First-principles data

tetragonal ZrPd₂Cu (I4/mmm) by r²SCAN+SOC => formation energy per atom -0.62 eV/atom
tetragonal Rb₂Ba₂OTe₂ (I4/mmm) by r2SCAN => bulk modulus B 25 GPa
IrCu8 (I4/mmm) by r2SCAN => atomic volume 11.8 A^3/atom
orthorhombic aluminum tantalate (Pbcn), F-for-O substitution, 8d site (0.23, 0.19, 0.08) by r²SCAN with HSE06 band edges (remark: further charges may be stable) => ZPL for capture of a valence-band hole (initial charge state 0) 4.50 eV, E_rel (h⁺ capture at q = 0) 0.87 eV, average phonon energy for hole capture in charge state 0 93 meV, lower bound on the electron–phonon coupling strength (Huang–Rhys S) for hole capture at defect charge 0 9.4, classical barrier ΔE_b for non-radiative hole capture in the 0 charge state 3.76 eV, PL band maximum ħω_max for radiative capture of a VBM hole in charge state 0 3.62 eV
orthorhombic TiPt₃Cu₂ (Cmmm) by PET-OMAD-S (machine-learned potential) (remark: without LO-TO splitting) => highest phonon wavenumber at q = 0 (without LO–TO splitting) 248 cm-1
wurtzite-derived Zn₃MoN₄ by HSE06, with r²SCAN's spin-orbit correction => calculated photodiode band gap 3.28 eV
tetragonal Sr₂PtAu₃Sn₄ (P-4m2) by r2SCAN => ħω_p (intraband, unscreened) 5.12 eV, lowest bare plasma energy over all polarisations 3.71 eV, ħω of the lowest plasmon 11.91 eV, LSPR quality factor −ε′/ε″ (λ = 633 nm) 0.41, opaque-surface solar absorptance α_sol 36 %, visible transmittance T_vis at a film thickness of 10 nm 35 %
cubic cesium lead chloride (Pm-3m), electrons by r²SCAN with spin–orbit coupling => thermopower at 300 K for a doping level of 1e+18 cm⁻³ -283 μV/K, thermopower at 300 K for a doping level of 1e+19 cm⁻³ -116 μV/K, thermopower at 300 K for a doping level of 1e+20 cm⁻³ -36 μV/K
orthorhombic NbNiRu (Amm2) by r2SCAN => lightness in the CIE L*a*b* color space 83, CIELAB a* 1, CIE 1976 b* coordinate 0.00, chroma C* 1
triclinic V₂Ni₁₃ (P-1) by r2SCAN => V magnetic moment -0.19 μB
hexagonal LaZnSn (P6₃/mmc) by r2SCAN => D_calc 6.80 g/cm^3, energy above the convex hull of competing phases -90 meV/atom, E_coh per atom 3.66 eV/atom, DOS at the Fermi level 0.15 per eV per atom
monoclinic KCoAlCl₆ (C2) by r²SCAN+U+rVV10 => DOS-weighted average of E − E_VBM over occupied Cl 3p states -1.95 eV